According to r²SCAN, RuGa2 (Fddd) has a conventional cell volume (Z = 8) of 336.2 Å³ and a volume per atom of 14.01 Å³.

At the r2SCAN+rVV10 level, Ba2TeS3 (Pmc2_1) shows a conventional cell volume of 358.2 Å³, a number of formula units Z of 2 and a volume per atom of 29.85 Å³.

At the GGA-PBE level, perovskite cesium cadmium fluoride shows a conventional cell volume (5 atoms) of 94.73 Å³.

At the r²SCAN level, TlMgIO6 (P312) shows a conventional cell volume (Z = 1) of 109.2 Å³ and a volume per atom of 12.13 Å³.

At the rVV10 level, C4H8N2O2Te (P-1) shows a conventional cell volume of 345.8 Å³ and a number of formula units Z of 2.

According to r²SCAN, NaAg5Si3O9 (P2_12_12_1) has a conventional cell volume of 980.6 Å³, a number of formula units Z of 4 and a volume per atom of 13.62 Å³.

According to GGA-PBEsol, TaW2CN2 (P-6m2) has a conventional cell volume of 61.81 Å³ and a number of atoms in the cell of 6.

According to r²SCAN, LaBiSc2O6 (Imm2) has a conventional cell volume (20 atoms) of 265.5 Å³.

At the DFT-LDA level, FeGa2Si (P6_3/mmc) shows a conventional cell volume of 104.8 Å³ and a number of atoms in the cell of 8.

According to r²SCAN, MnTaV2O8 (Cmmm) has a conventional cell volume of 248.4 Å³ and a number of formula units Z of 2.

At the GGA-PBEsol level, Ir3SeSTe4 (Cm) shows a conventional cell volume of 387.3 Å³, a number of formula units Z of 2 and a volume per atom of 21.52 Å³.

At the r2SCAN+rVV10 level, Pb2(SO4)F2 (C2/m) shows a conventional cell volume of 578.5 Å³ and a number of formula units Z of 4.

According to r²SCAN, CaMgRhH5 (Imm2) has a conventional cell volume (Z = 2) of 165.0 Å³.

At the PET-MAD-S 1.6 (machine-learned potential) level, rutile titanium dioxide shows a conventional cell volume of 62.39 Å³, a number of atoms in the cell of 6 and a volume per atom of 10.40 Å³.

At the r²SCAN level, MoPt (Pmma) shows a conventional cell volume of 60.52 Å³ and a number of atoms in the cell of 4.

At the rVV10 level, Si2H4O2SSe (Pc) shows a conventional cell volume (20 atoms) of 295.3 Å³.

At the HSE level, Y3Ni4Ge4 (Immm) shows a conventional cell volume (Z = 2) of 365.8 Å³.

According to r²SCAN, SrSn2Te3 (Immm) has a conventional cell volume (Z = 2) of 413.7 Å³.

According to GGA-PBEsol, cubic barium stannate (Pm-3m) has a conventional cell volume of 70.70 Å³, a number of atoms in the cell of 5 and a volume per atom of 14.14 Å³.

According to r²SCAN, Mo3CrFe6Ge2 (P3m1) has a conventional cell volume (12 atoms) of 155.8 Å³ and a volume per atom of 12.98 Å³.

At the GGA-PBEsol level, MoFeNi (P3m1) shows a conventional cell volume of 37.43 Å³ and a number of formula units Z of 1.

According to PET-MAD-S 1.6 (machine-learned potential), Rb3NbSeTe3 (R3m) has a conventional cell volume (hexagonal axes) of 1002 Å³, a number of atoms in the cell of 24 and a volume per atom of 41.77 Å³.

According to GGA-PBEsol, MgFeGe (P-62m) has a conventional cell volume of 136.1 Å³, a number of atoms in the cell of 9 and a volume per atom of 15.12 Å³.

According to PET-MAD-S 1.6 (machine-learned potential), Sc2RhZn (P4/mmm) has a conventional cell volume of 70.19 Å³ and a number of formula units Z of 1.